First-principles data

RuIr3O8 (Immm)
functional: r²SCAN
Ru 4d PDOS at EF (states/eV/Ru atom): 0.81
Ir 5d PDOS at EF (states/eV/Ir atom): 0.71
O 2p PDOS at EF (states/eV/O atom): 0.25

La6Ge2Bi3Te (C2/m)
functional: r²SCAN+rVV10
Te 5s PDOS at EF (states/eV/Te atom): 0.001
Te 5p PDOS at EF (states/eV/Te atom): 0.068

La5HgTe4 (I4/m)
functional: r²SCAN+rVV10
La 5d PDOS at EF (states/eV/La atom): 0.67
La 4f PDOS at EF (states/eV/La atom): 0.13
Hg 5d PDOS at EF (states/eV/Hg atom): 0.021
Te 5s PDOS at EF (states/eV/Te atom): 0.006
Te 5p PDOS at EF (states/eV/Te atom): 0.072

Y10Ga3As3 (P-62m)
functional: r²SCAN
Y 4d PDOS at EF (states/eV/Y atom): 0.53
Ga 4s PDOS at EF (states/eV/Ga atom): 0.007
Ga 4p PDOS at EF (states/eV/Ga atom): 0.19
As 4s PDOS at EF (states/eV/As atom): 0.006
As 4p PDOS at EF (states/eV/As atom): 0.045

CaY2Cu2Al7 (R-3m)
functional: r²SCAN
Ca 3d PDOS at EF (states/eV/Ca atom): 0.33
Y 4d PDOS at EF (states/eV/Y atom): 0.89
Cu 3d PDOS at EF (states/eV/Cu atom): 0.063
Al 3p PDOS at EF (states/eV/Al atom): 0.24

MnInGaS4 (R3m, #160)
functional: r²SCAN+rVV10
Mn 3d PDOS at EF (states/eV/Mn atom): 0.32
In 5s PDOS at EF (states/eV/In atom): 0.017
In 5p PDOS at EF (states/eV/In atom): 0.004
Ga 4s PDOS at EF (states/eV/Ga atom): 0.061
Ga 4p PDOS at EF (states/eV/Ga atom): 0.028
S 3p PDOS at EF (states/eV/S atom): 0.11

Ti2Mo (I4/mmm, #139)
functional: r²SCAN
Ti 3d PDOS at EF (states/eV/Ti atom): 1.10
Mo 4d PDOS at EF (states/eV/Mo atom): 0.89

Mg2CrPd8 (C2/m, #12)
functional: r²SCAN
Cr 3d PDOS at EF (states/eV/Cr atom): 1.53
Pd 4d PDOS at EF (states/eV/Pd atom): 0.66

La2MnAlO6 (P4/mmm, #123)
functional: r²SCAN+U
La 5d PDOS at EF (states/eV/La atom): 0.001
La 4f PDOS at EF (states/eV/La atom): 0.002
Mn 3d PDOS at EF (states/eV/Mn atom): 0.40
Al 3p PDOS at EF (states/eV/Al atom): 0.007
O 2p PDOS at EF (states/eV/O atom): 0.053

Ni5SiSb (P4/mmm)
functional: r²SCAN
Ni 3d PDOS at EF (states/eV/Ni atom): 0.46
Si 3p PDOS at EF (states/eV/Si atom): 0.11
Sb 5s PDOS at EF (states/eV/Sb atom): 0.026
Sb 5p PDOS at EF (states/eV/Sb atom): 0.47

Ca2Ge2Bi (P4/mbm, #127)
functional: r²SCAN+rVV10
Ca 3d PDOS at EF (states/eV/Ca atom): 0.13
Ge 4s PDOS at EF (states/eV/Ge atom): 0.021
Ge 4p PDOS at EF (states/eV/Ge atom): 0.22
Bi 6s PDOS at EF (states/eV/Bi atom): 0.035
Bi 6p PDOS at EF (states/eV/Bi atom): 0.17

Sc5RuAg4 (P4/mmm)
functional: r²SCAN
Sc 3d PDOS at EF (states/eV/Sc atom): 0.75
Ru 4d PDOS at EF (states/eV/Ru atom): 0.25
Ag 4d PDOS at EF (states/eV/Ag atom): 0.062